Simulation summary

EuMnSbF (P4/nmm) was studied in r2SCAN, where its Vzz(Eu) equals 6.06 ×10²¹ V/m², its Eu quadrupolar asymmetry parameter ηQ equals 0.22, its modulus of the europium nuclear quadrupole coupling e²Qq/h equals 132 MHz, its Eu NQR frequency ν_NQR (highest line) equals 39.3 MHz, its Vzz(Mn) equals 0.77 ×10²¹ V/m² and its Mn quadrupolar asymmetry parameter ηQ equals 0.32.
Sr2Ag3AuIn4 (P-4m2) was studied in r2SCAN, where its N_4d(EF) of Sr in states/(eV·Sr atom) equals 0.53, its N_4d(EF) of Ag in states/(eV·Ag atom) equals 0.056, its N_5d(EF) of Au in states/(eV·Au atom) equals 0.091, its N_5s(EF) of In in states/(eV·In atom) equals 0.050 and its N_5p(EF) of In in states/(eV·In atom) equals 0.62.
ZrPtZn (Cmcm) was studied in r2SCAN, where its D(EF) with spin-orbit interaction equals 0.50 per eV per atom and its cohesive energy including spin-orbit coupling equals 4.98 eV per atom.
Within perturbation theory (r2SCAN), Zn3In2Te6 (C2) (temperature: 900, bands: hse06, carriers: holes, doping: 19) is found to have an ion-clamped dielectric constant passed to AMSET of 8.5.
YGaSe2 (Pm) was studied in r2SCAN, where its effective mass of electrons equals 0.45 m0.
Ba2MgAu6Si (R-3m) was studied in r2SCAN, where its 450 nm reflectance equals 54 %, its 550 nm reflectance equals 51 %, its 633 nm reflectance equals 57 % and its 650 nm reflectance equals 59 %.
In4Ga2SbP5 (C2/m) was studied in rMS-RPBEl (remark: doubtful: it includes the strain energy of another functional's geometry), where its mixing energy relative to In2GaSb3 and In2GaP3 in the C2/m structure equals 7.376 meV atom⁻¹.
NaCaBiO4 (Imma) was studied in HSE06, where its net spin moment equals 0.00 μB/atom.
Ca6MgNi2 (Immm) was studied in r2SCAN, where its average volume of calcium atoms by Bader partitioning equals 19.6 Å3, its average volume of magnesium atoms by Bader partitioning equals 60.3 Å3 and its average volume of nickel atoms by Bader partitioning equals 38.1 Å3.
Within r2SCAN, Ca3C3Se (P3m1) is found to have a mean Bader charge on calcium atoms of 1.48 e, a mean Bader charge on carbon atoms of -0.97 e and a mean Bader charge on selenium atoms of -1.52 e.
Within r2SCAN+rVV10, MnGaAlSe4 (I-4) is found to have a one-dimensional rms displacement of Mn atoms at 0 K of 0.051 Å, a one-dimensional rms displacement of Ga atoms at 0 K of 0.044 Å, a one-dimensional rms displacement of Al atoms at 0 K of 0.053 Å and a one-dimensional rms displacement of Se atoms at 0 K of 0.045 Å.
Within r2SCAN, Ca3Ga2P4 (Pnnm) (at 600 K) is found to have a median group velocity of heat-carrying phonons along the direction of lowest thermal conductivity of 2.2 km/s and a median lifetime of heat-carrying phonons along the direction of lowest thermal conductivity of 6.1 ps.
Within r2SCAN, the (010) surface of Cu2AuGa (Pmmn) (ending in AuGa over 2 Cu and, on the other side, ending in 2 Cu over AuGa) is found to have a γ_avg of 1.15 J/m² and a mean direction-averaged surface stress (tensile positive) of 0.9 N/m.
Within PBEsol+DMFT, MoPd5 (P-62m) is found to have a calculated energy gap of 0.00 eV.
PdIn (Pm-3m) (-1% biaxial strain in the (111) plane) was studied in r2SCAN, where its lowest zone-centre optic mode frequency (negative when imaginary) equals 132.9 cm^-1.
Within r2SCAN+rVV10, LaGaTe2 (P21/m) is found to have a formation enthalpy of -1.26 eV per atom.